{"formula": "amorphous Sn68Ga14Al9In9 oxide", "xc": "r2SCAN+rVV10", "remark": "a learned potential made the glass", "300 K min. thermal conductivity (Cahill-Pohl) [W/(m·K)]": 1.0, "high-temperature k_min from the Cahill model [W/(m·K)]": 1.1, "speed of sound (longitudinal) [km s⁻¹]": 5.48, "transverse sound velocity [km s⁻¹]": 2.82}